We ran r²SCAN on Nb1 Ru6 Zr5 (space group Immm, no. 71) and found that its interband ε2 at 3 eV is 22 and its interband ε2 at 5 eV is 15.